Calculated properties

BeCuSe3Zn (C2221, #20) | GGA-PBE | unit cell volume (Z = 4): 490.8 Å³
Fe2Gd3Pt5Sb4 (C2/m, #12) | PBE+U | unit cell volume (28 atoms): 568.4 Å³
W2SSe3 (P3m1) | PBE+D3(BJ) | unit cell volume: 115.3 Å³ | number of formula units Z: 1
CdTe2Zn (P-4m2, #115) | r²SCAN | unit cell volume: 127.3 Å³ | number of formula units Z: 1
titanium dioxide (C2221, #20) | SevenNet-0 (machine-learned potential) | unit cell volume (Z = 8): 593.8 Å³ | volume per atom: 24.74 Å³
Sn2SiGe2 (C2/m) | GGA-PBEsol | unit cell volume (10 atoms): 217.4 Å³ | volume per atom: 21.74 Å³
InGaSe2 (P3m1) | BEEF-vdW | unit cell volume: 241.5 Å³ | number of formula units Z: 2
Pt5Cu3 (Cmmm) | HSE06 | unit cell volume (Z = 2): 224.7 Å³ | volume per atom: 14.04 Å³
SnGeO2 (Cmc21) | rev-vdW-DF2 | unit cell volume: 263.9 Å³ | number of formula units Z: 4 | volume per atom: 16.49 Å³
Ag2Al (C2/c, #15) | GGA-PBEsol | unit cell volume (12 atoms): 193.1 Å³
Ag3Au5Ti6 (Amm2, #38) | MACE-MPA-0 (machine-learned potential) | unit cell volume (28 atoms): 480.2 Å³
CsAuS3 (C2/c) | PET-OMat-S (machine-learned potential) | unit cell volume (Z = 4): 660.9 Å³ | volume per atom: 33.04 Å³
LaPtSb (P3m1, #156) | PET-MAD-S 1.6 (machine-learned potential) (remark: doubtful) | unit cell volume: 76.58 Å³ | number of formula units Z: 1
Ir2PtSc4 (R-3m, #166) | r²SCAN | unit cell volume (hexagonal axes, Z = 3): 394.4 Å³
Ge3S4Sn3Te2 (Cm, #8) | GGA-PBEsol | unit cell volume (Z = 2): 569.4 Å³
PbSi5 (Fmm2, #42) | GGA-PBEsol | unit cell volume: 1153 Å³ | number of formula units Z: 8
CuGa2Sc4Zn (R-3m, #166) | r²SCAN | unit cell volume (hexagonal axes, 24 atoms): 436.6 Å³ | volume per atom: 18.19 Å³
S2Se3Sn5 (R-3m, #166) | GGA-PBEsol | unit cell volume (hexagonal axes, 30 atoms): 756.9 Å³
Ba3Si2O7 (R3m) | HSE06 | unit cell volume (hexagonal axes): 618.5 Å³ | number of formula units Z: 3 | volume per atom: 17.18 Å³
CoFe3Mn2 (P4/mmm, #123) | MACE-MPA-0 (machine-learned potential) | unit cell volume (Z = 1): 66.73 Å³
FHLu2O2 (R3m, #160) | PBE0-1/3 | unit cell volume (hexagonal axes, 18 atoms): 219.3 Å³
Al2CaP2 (P63/mmc, #194) | r²SCAN | unit cell volume: 212.9 Å³ | number of formula units Z: 2
SSe3Zn4 (P-43m, #215) | r²SCAN | unit cell volume: 175.4 Å³ | number of formula units Z: 1 | volume per atom: 21.92 Å³
B2 TiCo (Pm-3m) | TPSS | unit cell volume: 25.93 Å³ | number of atoms in the cell: 2